Simulation summary

Task: estimate the r²SCAN+rVV10 result for C10H10CoI in Cmcm.
Answer: Co-site Vzz 15.9 ×10²¹ V/m², electric field gradient asymmetry η at the cobalt nucleus 0.00, magnitude of the Co quadrupole coupling constant 161 MHz, highest zero-field quadrupole resonance frequency of the Co nuclei 34.5 MHz, I-site Vzz 1.12 ×10²¹ V/m² and electric field gradient asymmetry η at the iodine nucleus 0.25

Task: estimate the r2SCAN result for V6WMo2 in Fmmm.
Answer: W-site Vzz 8.54 ×10²¹ V/m², electric field gradient asymmetry η at the tungsten nucleus 0.93, Mo-site Vzz -2.58 ×10²¹ V/m², electric field gradient asymmetry η at the molybdenum nucleus 0.22, magnitude of the Mo quadrupole coupling constant 1.37 MHz and highest zero-field quadrupole resonance frequency of the Mo nuclei 0.408 MHz

Task: estimate the r2SCAN result for Ta2Rh2Au in P4/mbm.
Answer: Ta-site Vzz 21.3 ×10²¹ V/m², electric field gradient asymmetry η at the tantalum nucleus 0.46, magnitude of the Ta quadrupole coupling constant 1636 MHz, highest zero-field quadrupole resonance frequency of the Ta nuclei 343 MHz, Rh-site Vzz 3.80 ×10²¹ V/m² and electric field gradient asymmetry η at the rhodium nucleus 0.16

Q: What does r2SCAN give for Sr5Au2Ge2 in Cmce?
A: The Ge-site Vzz is 9.66 ×10²¹ V/m², the electric field gradient asymmetry η at the germanium nucleus is 0.61, the magnitude of the Ge quadrupole coupling constant is 45.8 MHz and the highest zero-field quadrupole resonance frequency of the Ge nuclei is 7.40 MHz.

Task: estimate the r2SCAN result for Sc4Pd2In5 in P2/m.
Answer: Pd-site Vzz 12.4 ×10²¹ V/m², electric field gradient asymmetry η at the palladium nucleus 0.30, magnitude of the Pd quadrupole coupling constant 197 MHz and highest zero-field quadrupole resonance frequency of the Pd nuclei 58.2 MHz

Task: estimate the r2SCAN result for Sc2Mg2Fe in I4/mmm.
Answer: Sc-site Vzz 1.13 ×10²¹ V/m², electric field gradient asymmetry η at the scandium nucleus 0.00, magnitude of the Sc quadrupole coupling constant 6.00 MHz, highest zero-field quadrupole resonance frequency of the Sc nuclei 1.29 MHz, Mg-site Vzz -0.29 ×10²¹ V/m² and electric field gradient asymmetry η at the magnesium nucleus 0.00

Task: estimate the r2SCAN result for LaY2In2 in Cmcm.
Answer: La-site Vzz 4.10 ×10²¹ V/m², electric field gradient asymmetry η at the lanthanum nucleus 0.40, magnitude of the La quadrupole coupling constant 20.4 MHz and highest zero-field quadrupole resonance frequency of the La nuclei 4.31 MHz

Q: What does r2SCAN give for BaLaReN4 in P21/m?
A: The Ba-site Vzz is -7.82 ×10²¹ V/m², the electric field gradient asymmetry η at the barium nucleus is 0.12, the magnitude of the Ba quadrupole coupling constant is 44.6 MHz, the highest zero-field quadrupole resonance frequency of the Ba nuclei is 22.4 MHz, the La-site Vzz is 11.5 ×10²¹ V/m² and the electric field gradient asymmetry η at the lanthanum nucleus is 0.66.

Q: What does r2SCAN give for KHf(CO3)(PO4) in P2_1?
A: The K-site Vzz is 2.33 ×10²¹ V/m², the electric field gradient asymmetry η at the potassium nucleus is 0.87, the magnitude of the K quadrupole coupling constant is 3.40 MHz, the highest zero-field quadrupole resonance frequency of the K nuclei is 1.90 MHz, the Hf-site Vzz is 11.6 ×10²¹ V/m² and the electric field gradient asymmetry η at the hafnium nucleus is 0.77.

Q: What does r2SCAN give for La2RhCuGe2 in P-6m2?
A: The La-site Vzz is -7.76 ×10²¹ V/m², the electric field gradient asymmetry η at the lanthanum nucleus is 0.00, the magnitude of the La quadrupole coupling constant is 38.7 MHz, the highest zero-field quadrupole resonance frequency of the La nuclei is 8.29 MHz, the Rh-site Vzz is 8.79 ×10²¹ V/m² and the electric field gradient asymmetry η at the rhodium nucleus is 0.00.

Task: estimate the r²SCAN+rVV10 result for CsRuBr6 in F-43m.
Answer: Cs-site Vzz 0.00 ×10²¹ V/m², Ru-site Vzz -0.16 ×10²¹ V/m², electric field gradient asymmetry η at the ruthenium nucleus 0.00, magnitude of the Ru quadrupole coupling constant 1.78 MHz, highest zero-field quadrupole resonance frequency of the Ru nuclei 0.534 MHz and Br-site Vzz 41.5 ×10²¹ V/m²

Q: What does r2SCAN give for Mg2NiSi2 in C2/m?
A: The Ni-site Vzz is 2.29 ×10²¹ V/m², the electric field gradient asymmetry η at the nickel nucleus is 0.56, the magnitude of the Ni quadrupole coupling constant is 8.98 MHz and the highest zero-field quadrupole resonance frequency of the Ni nuclei is 4.72 MHz.

Task: estimate the r²SCAN+U result for TlNpSn2I8 in P2/m.
Answer: Tl-site Vzz 5.41 ×10²¹ V/m², electric field gradient asymmetry η at the thallium nucleus 0.71, Sn-site Vzz -3.05 ×10²¹ V/m² and electric field gradient asymmetry η at the tin nucleus 0.47

Task: estimate the r2SCAN result for NiPt2 in P2_1/c.
Answer: Ni-site Vzz 2.24 ×10²¹ V/m², electric field gradient asymmetry η at the nickel nucleus 0.68, magnitude of the Ni quadrupole coupling constant 8.76 MHz and highest zero-field quadrupole resonance frequency of the Ni nuclei 4.70 MHz

Task: estimate the r²SCAN+rVV10 result for Ba10Bi3Sb3 in P-62m.
Answer: Bi-site Vzz 17.5 ×10²¹ V/m², electric field gradient asymmetry η at the bismuth nucleus 0.36, magnitude of the Bi quadrupole coupling constant 179 MHz, highest zero-field quadrupole resonance frequency of the Bi nuclei 29.5 MHz, Sb-site Vzz 7.48 ×10²¹ V/m² and electric field gradient asymmetry η at the antimony nucleus 0.31

Q: What does r²SCAN+rVV10 give for C16H28N6O18P4Zn2 in P-1?
A: The Zn-site Vzz is 1.62 ×10²¹ V/m², the electric field gradient asymmetry η at the zinc nucleus is 1, the magnitude of the Zn quadrupole coupling constant is 4.78 MHz and the highest zero-field quadrupole resonance frequency of the Zn nuclei is 1.27 MHz.

Task: estimate the r2SCAN result for MgPd2ZnGa in P2_1/m.
Answer: Mg-site Vzz 1.80 ×10²¹ V/m², electric field gradient asymmetry η at the magnesium nucleus 0.36, magnitude of the Mg quadrupole coupling constant 8.64 MHz, highest zero-field quadrupole resonance frequency of the Mg nuclei 2.53 MHz, Zn-site Vzz -1.92 ×10²¹ V/m² and electric field gradient asymmetry η at the zinc nucleus 0.19

Q: What does r2SCAN give for CaPdAg2 in Cmcm?
A: The Ca-site Vzz is 1.99 ×10²¹ V/m², the electric field gradient asymmetry η at the calcium nucleus is 0.58, the magnitude of the Ca quadrupole coupling constant is 1.96 MHz, the highest zero-field quadrupole resonance frequency of the Ca nuclei is 0.405 MHz, the Pd-site Vzz is 7.38 ×10²¹ V/m² and the electric field gradient asymmetry η at the palladium nucleus is 0.27.

Q: What does r2SCAN give for Ba2Pt6SnAs in C2/m?
A: The Ba-site Vzz is 3.74 ×10²¹ V/m², the electric field gradient asymmetry η at the barium nucleus is 0.84, the magnitude of the Ba quadrupole coupling constant is 21.3 MHz, the highest zero-field quadrupole resonance frequency of the Ba nuclei is 11.9 MHz, the Sn-site Vzz is -14.3 ×10²¹ V/m² and the electric field gradient asymmetry η at the tin nucleus is 0.22.

Task: estimate the r2SCAN result for La4PdPt3 in Pmm2.
Answer: Pd-site Vzz 6.11 ×10²¹ V/m², electric field gradient asymmetry η at the palladium nucleus 0.19, magnitude of the Pd quadrupole coupling constant 97.5 MHz and highest zero-field quadrupole resonance frequency of the Pd nuclei 29.1 MHz

Q: What does r²SCAN+rVV10 give for Na4SrGe2Se6 in C2?
A: The Sr-site Vzz is -1.69 ×10²¹ V/m², the electric field gradient asymmetry η at the strontium nucleus is 0.04, the magnitude of the Sr quadrupole coupling constant is 12.4 MHz, the highest zero-field quadrupole resonance frequency of the Sr nuclei is 2.07 MHz, the Ge-site Vzz is -5.37 ×10²¹ V/m² and the electric field gradient asymmetry η at the germanium nucleus is 0.12.

Q: What does r²SCAN+U give for MnSeO4 in Pnma?
A: The Mn-site Vzz is 5.19 ×10²¹ V/m², the electric field gradient asymmetry η at the manganese nucleus is 0.94, the magnitude of the Mn quadrupole coupling constant is 41.4 MHz, the highest zero-field quadrupole resonance frequency of the Mn nuclei is 11.1 MHz, the Se-site Vzz is 1.89 ×10²¹ V/m² and the electric field gradient asymmetry η at the selenium nucleus is 0.17.

Q: What does r²SCAN+rVV10 give for Tl2InI5 in Cm?
A: The In-site Vzz is 3.73 ×10²¹ V/m², the electric field gradient asymmetry η at the indium nucleus is 0.13, the magnitude of the In quadrupole coupling constant is 69.6 MHz and the highest zero-field quadrupole resonance frequency of the In nuclei is 11.6 MHz.

Q: What does r²SCAN+U give for Zn2FeV3O11 in P-1?
A: The Fe-site Vzz is -3.77 ×10²¹ V/m² and the electric field gradient asymmetry η at the iron nucleus is 0.56.

Task: estimate the r2SCAN result for CuPO4 in Pnma.
Answer: Cu-site Vzz -17.6 ×10²¹ V/m², electric field gradient asymmetry η at the copper nucleus 0.11, magnitude of the Cu quadrupole coupling constant 93.9 MHz, highest zero-field quadrupole resonance frequency of the Cu nuclei 47.0 MHz, P-site Vzz -0.23 ×10²¹ V/m² and electric field gradient asymmetry η at the phosphorus nucleus 0.65

Q: What does r²SCAN+rVV10 give for Rb3Ca2I2Cl5 in I4/mmm?
A: The Ca-site Vzz is 0.51 ×10²¹ V/m², the electric field gradient asymmetry η at the calcium nucleus is 0.00, the magnitude of the Ca quadrupole coupling constant is 0.499 MHz, the highest zero-field quadrupole resonance frequency of the Ca nuclei is 0.107 MHz, the I-site Vzz is 5.25 ×10²¹ V/m² and the electric field gradient asymmetry η at the iodine nucleus is 0.00.

Task: estimate the r2SCAN result for CaNi3As2 in C2/m.
Answer: Ca-site Vzz -0.90 ×10²¹ V/m², electric field gradient asymmetry η at the calcium nucleus 0.35, magnitude of the Ca quadrupole coupling constant 0.893 MHz and highest zero-field quadrupole resonance frequency of the Ca nuclei 0.189 MHz

Q: What does r2SCAN give for LaRu2In2B in P4/mmm?
A: The La-site Vzz is -9.82 ×10²¹ V/m², the electric field gradient asymmetry η at the lanthanum nucleus is 0.00, the magnitude of the La quadrupole coupling constant is 48.9 MHz, the highest zero-field quadrupole resonance frequency of the La nuclei is 10.5 MHz, the Ru-site Vzz is -6.74 ×10²¹ V/m² and the electric field gradient asymmetry η at the ruthenium nucleus is 0.38.

Q: What does r2SCAN give for ZrNi2Ga4 in Pnma?
A: The Zr-site Vzz is 3.44 ×10²¹ V/m², the electric field gradient asymmetry η at the zirconium nucleus is 0.51, the magnitude of the Zr quadrupole coupling constant is 14.6 MHz and the highest zero-field quadrupole resonance frequency of the Zr nuclei is 4.19 MHz.

Q: What does r2SCAN give for Ca2Pt4CuSn3 in P-4m2?
A: The Ca-site Vzz is 2.14 ×10²¹ V/m², the electric field gradient asymmetry η at the calcium nucleus is 0.10, the magnitude of the Ca quadrupole coupling constant is 2.11 MHz, the highest zero-field quadrupole resonance frequency of the Ca nuclei is 0.452 MHz, the Cu-site Vzz is -0.66 ×10²¹ V/m² and the electric field gradient asymmetry η at the copper nucleus is 0.00.

Task: estimate the r²SCAN+U result for PbNpF6 in Fm-3m.
Answer: Pb-site Vzz 0.00 ×10²¹ V/m², Np-site Vzz 0.00 ×10²¹ V/m², F-site Vzz 5.88 ×10²¹ V/m² and electric field gradient asymmetry η at the fluorine nucleus 0.00

Q: What does r²SCAN+rVV10 give for TlScGeCl6 in P312?
A: The Tl-site Vzz is -2.03 ×10²¹ V/m², the electric field gradient asymmetry η at the thallium nucleus is 0.00, the Sc-site Vzz is -0.21 ×10²¹ V/m², the electric field gradient asymmetry η at the scandium nucleus is 0.00, the magnitude of the Sc quadrupole coupling constant is 1.14 MHz and the highest zero-field quadrupole resonance frequency of the Sc nuclei is 0.245 MHz.